With r²SCAN, harmonic, at constant volume, we obtain for CsRb2Ag3Bi2 intermetallic (R3m, no. 160) (element: Rb) a harmonic vibrational heat capacity at 298 K calculated with r2SCAN of 197.6 J/(mol K).
Calculations on ruthenium rhodium antimonide (RuRhSb2) (Pmn2_1, no. 31) (element: Sb) with r²SCAN+rVV10, harmonic, at constant volume yield a harmonic vibrational heat capacity at 298 K calculated with r2SCAN of 94.4 J/(mol K).
Calculations on silver cadmium iodide (AgCdI3) (Cc, no. 9) (element: Ag) with r²SCAN, harmonic, at constant volume yield a harmonic vibrational heat capacity at 298 K calculated with r2SCAN of 123.0 J/(mol K).
Calculations on C1 F1 La2 (R-3m, no. 166) with r²SCAN+rVV10, harmonic, at constant volume yield a harmonic vibrational heat capacity at 298 K calculated with r2SCAN of 91.2 J/(mol K).